{"compound": "TlPS₄", "space_group": "I-4", "method": "r2SCAN+rVV10", "conventional cell volume [Å³]": 296.0, "number of atoms in the cell": 12}
{"compound": "cesium barium tin telluride (Cs₂BaSnTe₄)", "space_group": "I-42m", "method": "r2SCAN+rVV10", "unit-cell volume [Å³]": 679.8, "number of atoms in the cell": 16}
{"compound": "Ag₂SiSe₃", "space_group": "Cmc2₁", "method": "DFT (r2SCAN)", "unit-cell volume [Å³]": 593.8, "number of atoms in the cell": 24}
{"compound": "CuAl2", "space_group": "Cmcm", "method": "DFT (LDA)", "unit cell volume [Å³]": 167.1, "number of atoms in the cell": 12}
{"compound": "intermetallic Pd₂SnBi", "space_group": "Pmmn", "method": "r2SCAN+rVV10", "volume of the unit cell (8 atoms) [Å³]": 168.2}
{"compound": "intermetallic Fe₇Mn", "space_group": "Im-3m", "method": "DFT (LDA)", "unit cell volume (Z = 2) [Å³]": 165.8}
{"compound": "hexagonal WSi₂", "method": "DFT (LDA)", "volume of the unit cell [Å³]": 118.0, "number of atoms in the cell": 9}
{"compound": "intermetallic CoPt₃Cu₅", "space_group": "Fmm2", "method": "DFT (r2SCAN)", "volume of the unit cell [Å³]": 466.0, "number of atoms in the cell": 36}
{"compound": "TiAu6Sn", "space_group": "C2/m", "method": "DFT (PBEsol)", "cell volume [Å³]": 279.7, "number of atoms in the cell": 16}
{"compound": "mercury indium telluride (HgIn₆Te₄)", "space_group": "P-1", "method": "r2SCAN+rVV10", "unit cell volume [Å³]": 334.7, "number of atoms in the cell": 11, "volume per atom [Å³]": 30.43}
{"compound": "AlSbO₄", "space_group": "P2/c", "method": "DFT (r2SCAN)", "unit cell volume [Å³]": 119.9, "number of formula units Z": 2, "volume per atom [Å³]": 9.990}
{"compound": "intermetallic Sc₄ZrAg₅", "space_group": "P4/mmm", "method": "r2SCAN+SOC", "unit cell volume (10 atoms) [Å³]": 199.3}
{"compound": "barium oxide (BaO)", "space_group": "F-43m", "method": "DFT (r2SCAN)", "volume of the conventional unit cell (8 atoms) [Å³]": 208.0}
{"compound": "anatase TiO₂", "space_group": "I4₁/amd", "method": "hybrid DFT (HSE06)", "cell volume V [Å³]": 135.6, "number of atoms in the cell": 12}
{"compound": "Cd₆S₅O", "space_group": "R3", "method": "hybrid DFT (HSE06)", "cell volume V (hexagonal axes, 36 atoms) [Å³]": 856.5}
{"compound": "potassium gallium yttrium oxide (K₂GaYO₄)", "space_group": "P2/m", "method": "DFT (PBEsol)", "volume of the conventional unit cell (8 atoms) [Å³]": 111.6}